Simulation summary

* indium gallium aluminum arsenide (InGa3Al4As8) in R3m: r²SCAN unit cell volume (hexagonal axes, 48 atoms) 1128 Å³, volume per atom 23.49 Å³
* CsCl-type PdIn: GGA-PBEsol unit cell volume 34.27 Å³, number of atoms in the cell 2
* intermetallic WCo in P4/mmm: r²SCAN volume of the conventional unit cell (2 atoms) 26.50 Å³
* AlB3PSb3 in Pm: r²SCAN unit-cell volume (Z = 1) 153.6 Å³
* HfMoN2 in P-6m2: SevenNet-l3i5 (machine-learned potential) unit cell volume (Z = 1) 44.62 Å³
* scandium indium gallium oxide (ScInGa2O6) in P-3m1: SevenNet-0 (machine-learned potential) volume of the unit cell (Z = 1) 116.6 Å³
* Al7P5As2 in R3m: GGA-PBEsol unit-cell volume (hexagonal axes) 886.8 Å³, number of atoms in the cell 42, volume per atom 21.12 Å³
* intermetallic Ni2VGa in Fm-3m: PBE0 unit cell volume 189.4 Å³, number of atoms in the cell 16